Compound  Space group  Functional  Result
ThHfO₄  I4₁/a, No. 88  r2SCAN  cell volume (Z = 4) 322.3 Å³; volume per atom 13.43 Å³
Ba₂AgO₂Br  R3̄m, No. 166  r2SCAN+rVV10  unit-cell volume (hexagonal axes, 18 atoms) 479.0 Å³
BaSc₂Pt₂  I4/mmm, No. 139  r2SCAN  cell volume V 244.0 Å³; number of atoms in the cell 10
ThTi₆N₂  P2₁2₁2, No. 18  r2SCAN  unit cell volume 1125 Å³; number of atoms in the cell 72
MgSnP₂  I4̄2d, No. 122  r2SCAN  volume of the conventional unit cell (Z = 4) 400.3 Å³
Li2C6H2O4·2H2O  C2/m  r2SCAN  cell volume V (Z = 4) 717.6 Å³
FeCo₁₅Ni₄  P4/mmm, No. 123  MEAM (force field)  volume of the unit cell (20 atoms) 221.4 Å³
hydrophilite (CaCl₂)  -  r2SCAN  conventional cell volume (Z = 2) 168.5 Å³